Computed values

## LaMgPd2Si2 (P-3m1)
r2SCAN results
absorptive part of the interband relative permittivity at 0.5 eV: 50
absorptive part of the interband relative permittivity at 0.75 eV: 32
absorptive part of the interband relative permittivity at 1 eV: 17
absorptive part of the interband relative permittivity at 1.25 eV: 15
absorptive part of the interband relative permittivity at 1.5 eV: 13
absorptive part of the interband relative permittivity at 2 eV: 7.0

## Y2NbRu3 (Cmmm)
r2SCAN results
absorptive part of the interband relative permittivity at 3 eV: 21
absorptive part of the interband relative permittivity at 5 eV: 11

## In17Ca2 (R-3m, rhombohedral)
r2SCAN results
absorptive part of the interband relative permittivity at 0.5 eV: 198
absorptive part of the interband relative permittivity at 0.75 eV: 121
absorptive part of the interband relative permittivity at 1 eV: 76
absorptive part of the interband relative permittivity at 1.25 eV: 53
absorptive part of the interband relative permittivity at 1.5 eV: 37
absorptive part of the interband relative permittivity at 2 eV: 20

## Al2NiCo (P4/mmm, tetragonal)
r2SCAN results
absorptive part of the interband relative permittivity at 0.5 eV: 13
absorptive part of the interband relative permittivity at 0.75 eV: 8.8
absorptive part of the interband relative permittivity at 1 eV: 8.2
absorptive part of the interband relative permittivity at 1.25 eV: 7.4
absorptive part of the interband relative permittivity at 1.5 eV: 8.8
absorptive part of the interband relative permittivity at 2 eV: 11

## AlZnAg2 (Pmm2, orthorhombic)
r2SCAN results
absorptive part of the interband relative permittivity at 0.5 eV: 57
absorptive part of the interband relative permittivity at 0.75 eV: 37
absorptive part of the interband relative permittivity at 1 eV: 39
absorptive part of the interband relative permittivity at 1.25 eV: 43
absorptive part of the interband relative permittivity at 1.5 eV: 27
absorptive part of the interband relative permittivity at 2 eV: 16

## Al3RuCo2 (P4/mmm, tetragonal)
r2SCAN results
absorptive part of the interband relative permittivity at 3 eV: 9.4
absorptive part of the interband relative permittivity at 5 eV: 6.6

## Sn2AlAuBa (I4mm, tetragonal)
r2SCAN results
absorptive part of the interband relative permittivity at 3 eV: 16
absorptive part of the interband relative permittivity at 5 eV: 5.1

## Sn2RhSr2 (C2/m, monoclinic)
r2SCAN results
absorptive part of the interband relative permittivity at 0.5 eV: 43
absorptive part of the interband relative permittivity at 0.75 eV: 29
absorptive part of the interband relative permittivity at 1 eV: 18
absorptive part of the interband relative permittivity at 1.25 eV: 18
absorptive part of the interband relative permittivity at 1.5 eV: 14
absorptive part of the interband relative permittivity at 2 eV: 14

## TiBe2 (Fd-3m)
r2SCAN results
absorptive part of the interband relative permittivity at 0.5 eV: 59
absorptive part of the interband relative permittivity at 0.75 eV: 49
absorptive part of the interband relative permittivity at 1 eV: 39
absorptive part of the interband relative permittivity at 1.25 eV: 28
absorptive part of the interband relative permittivity at 1.5 eV: 20
absorptive part of the interband relative permittivity at 2 eV: 24

## PtW (Pmma, orthorhombic)
r2SCAN results
absorptive part of the interband relative permittivity at 0.5 eV: 41
absorptive part of the interband relative permittivity at 0.75 eV: 34
absorptive part of the interband relative permittivity at 1 eV: 32
absorptive part of the interband relative permittivity at 1.25 eV: 36
absorptive part of the interband relative permittivity at 1.5 eV: 28
absorptive part of the interband relative permittivity at 2 eV: 24

## BiSn2Pt9 (P4/mmm, tetragonal)
r2SCAN results
absorptive part of the interband relative permittivity at 0.5 eV: 24
absorptive part of the interband relative permittivity at 0.75 eV: 25
absorptive part of the interband relative permittivity at 1 eV: 18
absorptive part of the interband relative permittivity at 1.25 eV: 15
absorptive part of the interband relative permittivity at 1.5 eV: 24
absorptive part of the interband relative permittivity at 2 eV: 44

## BiRhSr (P21/c, monoclinic)
r²SCAN+rVV10 results
absorptive part of the interband relative permittivity at 0.5 eV: 22
absorptive part of the interband relative permittivity at 0.75 eV: 30
absorptive part of the interband relative permittivity at 1 eV: 31
absorptive part of the interband relative permittivity at 1.25 eV: 23
absorptive part of the interband relative permittivity at 1.5 eV: 21
absorptive part of the interband relative permittivity at 2 eV: 15